DFT results

* Ti2Ni9Ga (P4/mmm): r²SCAN absolute value of eQV_zz/h at the gallium nucleus 0.802 MHz, highest nuclear quadrupole resonance frequency of gallium 0.401 MHz
* LaPtI (P-3m1, #164): r2SCAN+rVV10 electron DOS mass m<sub>de</sub> 7.7 m₀, conduction-band effective DOS at 300 K 5.4e+20 cm^-3, energy separation to the next conduction band 0.05 eV, hole effective mass m<sub>h</sub>* 1.1 m₀, m<sub>dh</sub>* 1.4 m₀, N<sub>V</sub> (300 K) 4.2e+19 cm^-3
* Sc<sub>5</sub>Ir<sub>4</sub>Pd (P4/mmm, #123): r²SCAN EFG asymmetry parameter η at the Pd site 0.00
* FeAsP (Pmn2<sub>1</sub>, #31): r²SCAN gravimetric heat capacity at constant volume (298 K) 0.393 kJ/(kg K)
* β-TiBr<sub>3</sub>, at a temperature of 300 K: r2SCAN+U+rVV10 phonon thermal conductivity (κ<sub>ph</sub>) 3.7 W m⁻¹ K⁻¹, phonon thermal conductivity of the isotopically pure crystal 3.7 W m⁻¹ K⁻¹, polycrystalline lattice thermal conductivity (100 nm grain size) 3.0 W m⁻¹ K⁻¹, lattice thermal diffusivity 2.7 mm²/s, volumetric specific heat at constant volume 1.37 MJ/(m³ K), anharmonic phonon linewidth as a percentage of phonon frequency (weighted by heat capacity) 2.8
* La<sub>2</sub>Pd<sub>2</sub>Ge (C2/c, #15), compare: mixture: RPBE RPBE equilibrium volume 23.64 Å³/atom, energy of formation E<sub>f</sub> at the RPBE level -0.843 eV/atom
* Cr<sub>3</sub>Ni<sub>12</sub>In (P4/mmm, #123): r²SCAN DOS at E<sub>F</sub> 0.98 per eV per atom
* Li2MgCl4 (Cmmm): PBEsol+D3(BJ) (remark: doubtful) reciprocal of the direction-averaged inverse hole effective mass 1.632 m₀